[PET-OMat-S+D3(BJ) (machine-learned potential)] hafnon (hafnium silicate), +3% biaxial strain in the (001) plane, other dimensions held: energy relative to the unstrained cell = 26.91 meV/atom, mean in-plane stress, positive in tension = 12.12 GPa
[optB88-vdW] CdSiN₂ (space group I-42d), +2.4% biaxial strain in the (001) plane, other dimensions held: energy relative to the unstrained cell = 16.22 meV/atom, mean in-plane stress, positive in tension = 8.457 GPa